According to r2SCAN+U, MgNiSi2O6 in C2/c (at 300 K) has a median speed (heat carriers along the worst direction) of 2.7 km/s and a median lifetime (heat carriers along the worst direction) of 7.8 ps.

According to r²SCAN, Au4La3Zn2 in Amm2 has a field gradient Vzz (Zn) of 1.18 ×10²¹ V/m², a field gradient's asymmetry (Zn) of 0.15, a quadrupole coupling size (Zn) of 3.47 MHz and a highest NQR line (Zn) of 1.04 MHz.

According to rev-vdW-DF2, Cl3Pb2Pr4 in P-3m1 has a density of 6.55 g/cm³, an energy above competing phases of 144 meV/atom and a states at Fermi level of 0.28 per eV per atom.

According to r2SCAN+rVV10, Pb4GeTeS4 in R-3m has a volume of 26 Å³/atom.

According to r²SCAN, AuPdTi6 in Pm-3 has a plasma frequency of 2.12 eV, a rms Fermi velocity of 1.90 ×10⁵ m/s and a resistivity times mean free path of 22.3 ×10⁻¹⁶ Ω m².

At the r2SCAN+rVV10 shifted to the HSE06 gap level, Cl2FY in Immm shows an onset of direct absorption at 1 per μm of 6.09 eV, a computed onset above band gap of 0.40 eV, an onset of direct absorption at 10 per μm of 6.61 eV, a direct absorption at 589 nm of 0.00 per μm and an efficiency of an ideal solar cell 0.5 μm thick by direct absorption of 0.0 %.

According to evGW0@r2SCAN, Ga4AlAs2P3 in Imm2 has a computed smallest direct gap of 2.246 eV.

According to r2SCAN+U, the (22-3) surface of Ca2W3O8 in Cm (ending in WO2 (out of Ca2W3O8) over Ca2W2O6 (out of Ca2W3O8) and Ca2W3O8, from the bulk band edges) has a surface electron affinity of 2.7 eV.

At the r2SCAN+rVV10 level, C9H6N2O in P-1 shows a distance to the next valence band of 0.00 eV.

At the r²SCAN level, Hf on α-Ga2O3(0001) shows an interface energy of -4.54 J/m².

At the HSE06 level, BrCl2HNa4 in P2/m shows a computed smallest direct gap of 4.981 eV.

According to r2SCAN+U, MgO3Te in Pnma has a shear modulus of 63 GPa and a Young's modulus of 155 GPa.